CuCsS in Cmcm was studied in r²SCAN+rVV10, where its calculated smallest direct gap equals 1.68 eV.

Experiment gives SnAlCuSe4 (tetragonal) a band gap of 1.9 eV. SnAlCuSe$_4$ in I$\bar{4}$ was studied in HSE06, where its calculated smallest direct gap equals 1.24 eV and its calculated energy gap including spin-orbit interaction equals 1.15 eV.

AlNa$_4$SbO$_6$ in C2 was studied in r²SCAN, where its calculated smallest direct gap equals 4.16 eV and its calculated energy gap including spin-orbit interaction equals 4.04 eV.

SnMgTl$_2$S$_4$ in I$\bar{4}$2m was studied in HSE06, where its calculated smallest direct gap equals 1.36 eV, its calculated energy gap including spin-orbit interaction equals 1.15 eV and its calculated direct band gap with SOC equals 1.15 eV.

MnBi$_2$NaO$_6$ in R3 was studied in HSE06, where its calculated smallest direct gap equals 1.41 eV and its calculated energy gap including spin-orbit interaction equals 1.25 eV.

Within HSE06, Fr2AgBr5 in I4mm is found to have a calculated smallest direct gap of 1.11 eV, a calculated energy gap including spin-orbit interaction of 0.81 eV and a calculated direct band gap with SOC of 0.98 eV.

MnLa$_2$Tl$_3$S$_6$ in C2/m was studied in r²SCAN+rVV10, where its calculated smallest direct gap equals 0.47 eV and its calculated energy gap including spin-orbit interaction equals 0.34 eV.

Within HSE06, Mg$_4$Se$_3$S in R3m is found to have a calculated smallest direct gap of 3.69 eV.

Within HSE06, TiCu$_2$K$_2$Te$_4$ in C222 is found to have a calculated smallest direct gap of 1.60 eV, a calculated energy gap including spin-orbit interaction of 1.35 eV and a calculated direct band gap with SOC of 1.59 eV.

GaK$_4$CsO$_4$ in Pbca was studied in HSE06, where its calculated smallest direct gap equals 3.91 eV and its calculated energy gap including spin-orbit interaction equals 3.87 eV.

Within HSE06, hexagonal SrNiO3 in P63/mmc is found to have a calculated smallest direct gap of 3.20 eV.

Within HSE06, Mg3HgTe4 in P-43m is found to have a calculated smallest direct gap of 1.95 eV.